According to r2SCAN+rVV10 with HSE06 band edges, the W(110)/InTaO<sub>4</sub>(010) interface has an n-type SBH of 1.00 eV.

According to r²SCAN, SeZr<sub>2</sub> (P6<sub>3</sub>/mmc) has an electric field gradient V<sub>zz</sub> at Zr of 0.23 ×10²¹ V/m², an asymmetry parameter of the electric field gradient at Zr of 0.00, a Zr NQCC (absolute value) of 0.974 MHz, a max. NQR freq. (Zr) of 0.292 MHz, an electric field gradient V<sub>zz</sub> at Se of 4.26 ×10²¹ V/m² and an asymmetry parameter of the electric field gradient at Se of 0.00.

According to r²SCAN, AgHfZn<sub>14</sub> (Amm2) has a DOS at the Fermi level of 0.24 per eV per atom.

According to r²SCAN, AlAsInP (P3m1) (-1.5% [1-100] uniaxial strain) has a calculated E<sub>gap</sub> of 1.20 eV.

According to r2SCAN+SOC, Sb<sub>Bi</sub> (next to 6 Cu) in AuBi<sub>2</sub>Cu<sub>5</sub>Sn<sub>4</sub> (P3m1) (1/6 substitution) has a near-Fermi-level density of states (DOS, window half-width ≈ 0.4 eV) of 0.383 states/eV per atom.

According to r²SCAN, gold-197 Mössbauer spectra of AuCuSb (F-43m) has a quadrupolar splitting for Au of 0.00 mm/s.

At the r²SCAN level, Ba2Sr2Ca3 (R-3m) shows a Sr NQCC (absolute value) of 14.2 MHz and a max. NQR freq. (Sr) of 2.37 MHz.

According to r²SCAN, CaGePt (P2<sub>1</sub>/c) has an interband imaginary permittivity ε″ at 3 eV of 11 and an interband imaginary permittivity ε″ at 5 eV of 6.7.

At the r2SCAN+rVV10 level, a GeSnTe<sub>2</sub>(001) slab (Pnma) (outermost layer Ge, subsurface Te, from the bulk band edges) shows a surface IP of 4.61 eV.

According to r²SCAN, Ga2IrO5 (P21/c) has a density of 8.56 g/cc, an energy relative to competing phases of 41 meV/atom, a cohesive energy E<sub>c</sub> of 5.00 eV atom⁻¹ and a density of states at the Fermi level of 0.21 per eV per atom.

At the r²SCAN level, IrLaO<sub>6</sub>Rh (P312) (remark: not the ground state) shows a calculated E<sub>gap</sub> of 0.00 eV.

At the HSE06+D3 level, C<sub>6</sub>H<sub>5</sub>NO<sub>2</sub> (P-1) (P = 1 GPa) (remark: doubtful: two programs disagree under rVV10) shows a calculated E<sub>g</sub>^dir of 4.396 eV.

At the r²SCAN level, B<sub>13</sub>Cs<sub>3</sub>H<sub>16</sub> (P23) shows a ΔE<sub>hull</sub> of 33 meV/atom, a cohesive energy E<sub>c</sub> of 4.15 eV atom⁻¹ and a density of 1.94 g/cc.

At the HSE06 level, the (Si<sub>As</sub> + Si<sub>As</sub>) complex in cubic boron monoarsenide (remark: shallow levels aren't counted) shows a maximum stable charge of -1 e and a most negative stable charge state of -2 e.

At the HSE06 level, Al<sub>2</sub>Sr (Imma) shows a near-Fermi-level density of states (DOS, window half-width ≈ 0.4 eV) of 0.243 states/eV per atom.

According to PBE0, BGa<sub>2</sub>In<sub>2</sub>N<sub>5</sub> (R3m) has a calculated E<sub>gap</sub> of 2.17 eV.